crystal & theory & remark & work of separation [J/m²] \\
\hline
Pt$_{3}$Te$_{4}$ (0001) on InGaAs$_{2}$ (112) [zincblende (110)] & r²SCAN+rVV10 & this method failed a lab check: work of separation & 0.37 \\